| Formula | Space group | System | Functional | Remark | Result |
|---|---|---|---|---|---|
| NpScRb<sub>2</sub>Te<sub>4</sub> | #10 | - | r²SCAN+rVV10 shifted to the HSE06 gap | - | calculated E<sub>onset</sub> − E<sub>g</sub> 0.02 eV; optical absorption edge at 10 μm⁻¹ (direct transitions only) 2.08 eV; optical absorption coefficient for vertical transitions at a wavelength of 589 nm 12 per μm; ideal solar conversion efficiency of a 0.5 micron thick PV cell without phonon-assisted absorption 27.4 % |
| SnCdCu<sub>2</sub>Te<sub>3</sub>S | #8 | hydrogen at an interstitial site (H<sub>i</sub>), in the growth regime where the defect forms most readily | r²SCAN+rVV10 with HSE06 band edges | further charges may be stable | defect formation energy E^f for a mid-gap Fermi level 1.52 eV |